[r2SCAN+rVV10] hexagonal Co(0001)/PbClF(001) junction, lattice match 2: shortest distance across the interface = 2.37 angstrom, interface dipole = 0.581 eV
[r2SCAN+rVV10] W5Si3(110)/trigonal SiO2(01-11) junction: shortest distance across the interface = 1.85 angstrom
[r2SCAN+rVV10] Fd-3m YRh2(100) on Fd-3m La2Sn2O7(100): shortest distance across the interface = 2.16 angstrom
[r2SCAN+rVV10] TiAl3(001)/MgSiAs2(101) junction: shortest distance across the interface = 2.48 angstrom, interface dipole = -0.02 eV
[r2SCAN+rVV10] Fm-3m Al(111) on R-3m Ge4As2Te7(0001): shortest distance across the interface = 2.86 angstrom, interface dipole = -0.370 eV
[r2SCAN+rVV10] TiSi2(001) (Fddd)/Rb2PbCl6(111) junction: shortest distance across the interface = 2.27 angstrom, interface dipole = -1.43 eV
[r2SCAN+rVV10] Sr2In2O5(100)/cubic PbTiO3(110) junction: shortest distance across the interface = 1.92 angstrom
[r2SCAN+rVV10] hexagonal Co(0001)/cubic ZnS(111)A junction: shortest distance across the interface = 2.11 angstrom, interface dipole = -0.643 eV